Formula & Symmetry & Functional & Result & experiment \\
\hline
K2Sn(AsO4)2 & P-3 & HSE & calculated minimum vertical gap between the valence and conduction bands 5.09 eV; calculated energy gap including spin-orbit interaction 5.03 eV; calculated SOC-corrected minimum direct gap 5.08 eV & - \\
La₂Ni₃P₄ & P4̄m2, tetragonal & r²SCAN & n(La 5d) per atom summed over filled states 2.3; n(La 4f) per atom summed over filled states 0.2; band center ε_4f − E_F of occupied La states -2.10 eV; n(Ni 3d) per atom summed over filled states 8.9; band center ε_3d − E_F of occupied Ni states -2.14 eV; n(P 3p) per atom summed over filled states 3.7 & - \\
Sn₅PTe₄ & Imm2, orthorhombic & r2SCAN+rVV10 & density of states at the Fermi level 0.37 per eV per atom & - \\
HgZn₃Se₄ & P4̄3m, cubic & GGA-PBEsol & lowest q = 0 optical phonon frequency ν_opt (minus sign if imaginary) 37.31 cm⁻¹; Δn (n_e − n_o) 0.000 & - \\
PbUO₂(SeO₃)₂ & Pmc2₁, orthorhombic & HSE & calculated minimum vertical gap between the valence and conduction bands 3.55 eV; calculated energy gap including spin-orbit interaction 3.31 eV; calculated SOC-corrected minimum direct gap 3.33 eV & - \\
CoGe₂ & P4₂/mnm, tetragonal & GGA-PBEsol & calculated band gap E_g 0.0 eV & CoGe2 (phase not stated): band gap 0 eV (metallic, no gap) \\
SrAg₂SiS₄ & I222, orthorhombic & r²SCAN & calculated minimum vertical gap between the valence and conduction bands 1.56 eV & - \\
K₃CuPd₂F₉ & C2/m, monoclinic & r²SCAN & electron effective mass m* 2.80 m_e & - \\